r²SCAN gives Np$_2$O$_2$S [P-3m1, #164] a unit cell volume (Z = 1) of 91.30 Å³.

GGA-PBE predicts that Zn$_5$C$_2$Te [P-62m, #189] has a unit cell volume (8 atoms) of 136.7 Å³.

PET-OMat-S (machine-learned potential) predicts that Ga$_6$PAs$_2$Sb$_3$ [Pm, #6] has a unit cell volume (Z = 1) of 314.9 Å³.

SevenNet-0 (machine-learned potential) predicts that Lu$_2$Ga$_2$P$_2$SbAs [Pmm2, #25] has a unit cell volume of 222.5 Å³, a number of formula units Z of 1 and a volume per atom of 27.81 Å³.

vdW-DF-cx predicts that B2 CoAl [Pm-3m] has a unit cell volume of 22.65 Å³, a number of formula units Z of 1 and a volume per atom of 11.32 Å³.

r²SCAN predicts that DyRhPt$_6$ [Fm-3m, #225] has a unit cell volume of 511.4 Å³, a number of formula units Z of 4 and a volume per atom of 15.98 Å³.

GGA-PBEsol gives CuLi$_2$IrH$_6$ [P-3m1, #164] a unit cell volume of 93.63 Å³ and a number of atoms in the cell of 10.

SevenNet-0 (machine-learned potential) predicts that BaRuNi3O8 [R-3m] has a unit cell volume (hexagonal axes, 39 atoms) of 561.1 Å³.

DFT-LDA gives δ-TiN a unit cell volume of 72.91 Å³ and a number of atoms in the cell of 8.

r²SCAN+rVV10 gives NaAcTe$_2$ [Fm-3m, #225] a unit cell volume (Z = 4) of 509.8 Å³ and a volume per atom of 31.86 Å³.

PET-OMAD-S (machine-learned potential) predicts that Rh$_2$SbSe$_8$ [P-1, #2] has a unit cell volume (Z = 1) of 231.2 Å³.

LAK gives Hf$_2$Al [P6$_3$/mmc, #194] a unit cell volume (Z = 2) of 121.9 Å³.